Calculated properties

CsIOF4 (space group Pnma, orthorhombic), Cs-site Sr (Sr_Cs) | the study of a defect in HSE06 (with r²SCAN's lattice and size correction) | donor ionisation energy EC − ED calculated with HSE06: 2.61 eV | defect acceptor charge transition level (CTL) relative to EV from the HSE06 hybrid functional: 4.16 eV | deepest defect energy level above the VBM or below the CBM, whichever is closer (DFT-HSE06): 2.61 eV
ZrSnPtSe3Te3 (space group Cm), +2.4% biaxial strain in the (100) plane | r²SCAN+D3(BJ) | first-shell Pt bond distance (max.): 2.685 Å | ε⊥ (normal to the (100) plane): -3.062 %
MoZnBa2O6 (space group Fm-3m, cubic) | PET-OMAD-S (machine-learned potential) | isotropic aggregate VP: 5.591 km s⁻¹ | isotropic aggregate VS: 2.921 km s⁻¹ | Debye temperature from elastic constants: 412.0 K
Al10ZnO16 (space group R3m, rhombohedral) | hybrid DFT (HSE06) | E_form: -3.02 eV per atom
NiSrOS (space group P4/nmm, tetragonal) | DFT (r2SCAN) | Vzz at the Sr nucleus: 9.73 ×10²¹ V/m² | EFG asymmetry (Sr): 0.02 | Sr quadrupolar coupling constant CQ (absolute value): 71.8 MHz | highest nuclear quadrupole resonance frequency of strontium: 12.0 MHz | Vzz at the Ni nucleus: 5.18 ×10²¹ V/m² | EFG asymmetry (Ni): 0.15
Al4CuPt3Y2 (space group P-4m2, tetragonal) | DFT (r2SCAN) | computed Eg (with SOC): 0.00 eV
Al3Sr3Ge2SbO14 (space group P321, trigonal), Sr monovacancy (V_Sr) | r²SCAN with HSE06 band edges (remark: further charges may be stable) | number of singly occupied orbitals in the 0 charge state: 0.00 | number of singly occupied orbitals in the -1 charge state: 1 | number of singly occupied orbitals in the -2 charge state: 0.00
Hf12Li24AsN23 (space group P31m, trigonal) | hybrid DFT (HSE06) | computed electronic band gap: 2.44 eV
Pa2I8Cl (space group C2/m, monoclinic) | r²SCAN+rVV10 shifted to the HSE06 gap | refractive index at 589 nm approximately along c*: 2.00 | refractive index n at 8° from [100] (λ = 589 nm): 2.34 | n (E ∥ b, λ = 589 nm): 2.56
La6FeGe2 (space group P-62m) | r²SCAN + spin-orbit coupling | Fe orbital magnetic moment (spin quantization axis along c): 0.046 Bohr magnetons
Fm-3m Al(110) on Pm-3m Ca3SnO(110) | r²SCAN+rVV10 | shortest nearest-neighbor distance across the interface: 2.65 Å | interface dipole Δ: 1.89 eV
VLiCl4 (space group P-1, triclinic) | r²SCAN+U+rVV10 | E_exfol: 12.2 meV/Å^2 | per-atom exfoliation energy: 45 meV atom⁻¹ | monolayer ionization energy: 7.30 eV | depth of the monolayer conduction band minimum below the vacuum level: 5.83 eV
Ba2RuPtGa6 (space group R-3m) | DFT (r2SCAN) | density of states at the Fermi level with spin-orbit coupling: 0.36 per eV per atom
SnCrTlBr6 (space group P312, trigonal) | r²SCAN+U+rVV10 | energy offset ΔE to the next same-spin valence band: 0.04 eV
Bi6O8S (space group R-3) | DFT (r2SCAN) | frequency of the strongest IR mode: 331 cm^-1 | intensity of the strongest IR band: 3573 km/mol | sum of infrared (IR) band intensities: 15177 km/mol | highest polar longitudinal optical phonon frequency: 607 cm^-1
germanium-tellurium-selenium glass (23 at.% Ge, 20 at.% Te and 57 at.% Se) | r²SCAN+rVV10 (remark: a learned potential made the glass) | gravimetric density: 4.461 g/cm^3 | modulus of elasticity: 15.131 GPa | average CN: 2.487 | average bond distance: 2.449 Å | energy of formation: -0.115 eV per atom
Pd6MnY (space group P4/mmm, tetragonal) | DFT (r2SCAN) | volume: 16.1 Å³ per atom
Rb3Pm2TmSe6 (space group C2/m) | r²SCAN+rVV10 (remark: 4f levels left out) | computed electronic band gap: 2.20 eV
Im-3m K(100) on Fm-3m KF(100) | r²SCAN+rVV10 (remark: this method failed a lab check: work of separation) | work of separation (WoS): 0.178 J m⁻²
HgPbF6 (space group R-3, rhombohedral) | r²SCAN shifted to the HSE06 gap | n(0): 1.66 | optical permittivity ε_opt: 2.75 | refractive index at 589 nm: 1.70 | Δn (long-wavelength limit): 0.030 | Δn at 589 nm: 0.034 | Abbe value: 23
BaSe3 (space group P-421m, tetragonal) | r²SCAN+rVV10 | NN Se–Se separation: 2.38 Å | shortest Ba–Se distance: 3.35 Å
Zn3Au2Cu (space group Cmmm, orthorhombic) | DFT (r2SCAN) | mean net atomic charge of Cu from Bader analysis: 0.02 e | mean net atomic charge of Au from Bader analysis: -0.70 e | mean net atomic charge of Zn from Bader analysis: 0.46 e
In5Rh3La2 (space group Cmc21, orthorhombic) | DFT (r2SCAN) | La-5d N(EF) per eV per La atom: 0.67 | La-4f N(EF) per eV per La atom: 0.089 | Rh-4d N(EF) per eV per Rh atom: 0.47 | In-5s N(EF) per eV per In atom: 0.051 | In-5p N(EF) per eV per In atom: 0.42
Hf6Ga3Ge5Si2Te2 (space group I-4m2), (001) surface | r²SCAN+rVV10 | surface energy γ: 0.27 J m⁻²
P21/c SrNb2O6(101) covered by P42/mnm RuO2(101) | r²SCAN+rVV10 with HSE06 band edges (remark: this method failed a lab check: a barrier's change between two metals on one substrate) | electron Schottky barrier: 1.45 eV | hole Schottky barrier: 3.06 eV
HfNbIr2 (space group P4/mmm) | DFT (r2SCAN) | Hf 5d orbital occupancy per atom: 3.0 | occupied Hf 5d band center relative to the Fermi level: -3.42 eV | Nb 4d orbital occupancy per atom: 4.2 | occupied Nb 4d band center relative to the Fermi level: -2.79 eV | Ir 5d orbital occupancy per atom: 7.9 | occupied Ir 5d band center relative to the Fermi level: -3.40 eV
AuRu5Sc6 (space group Immm, orthorhombic) | DFT (r2SCAN) | spectral position of the reflectivity minimum: 460 nm | reflectance at the dip minimum: 38 %
Sc8Ru7Te2 (space group Pma2) | DFT (r2SCAN) | volumetric mass density: 6.79 g/cm^3 | energy relative to the most stable decomposition products: 123 meV atom⁻¹ | E_coh per atom: 5.36 eV per atom | DOS at EF: 0.53 per eV per atom
GaScY (space group Pnma, orthorhombic) | DFT (r2SCAN) | saturation magnetization: 0.18 T | electron spin polarisation at εF: 70 %
BaV13O18 (space group P-1) | r²SCAN+U | E_above_hull: 0.0 meV atom⁻¹ | volumetric mass density: 5.25 g/cm^3
BeZnSn2As4 (space group I-4), Sn vacancy, site 2b at 0 0 0.5, in the growth that favours it most | r²SCAN with HSE06 band edges (remark: further charges may be stable) | energy of formation for net charge +2 with the electron chemical potential at the VBM: 2.03 eV | energy of formation for net charge +1 with the electron chemical potential at the VBM: 1.85 eV | energy of formation for net charge 0 with the electron chemical potential at the VBM: 1.81 eV | energy of formation for net charge -1 with the electron chemical potential at the VBM: 3.25 eV | energy of formation for net charge -2 with the electron chemical potential at the VBM: 4.43 eV | energy of formation for net charge -3 with the electron chemical potential at the VBM: 5.29 eV
amorphous C51H49 at 2.213 g/cm³ | r²SCAN+rVV10 (remark: a learned potential made the glass; the glass is under strong stress; this method failed its lab check; its conductivities tend to be low) | Allen–Feldman thermal conductivity κAF at 300 K: 1.29 W/m-K | 300 K thermal diffusivity: 0.647 mm²/s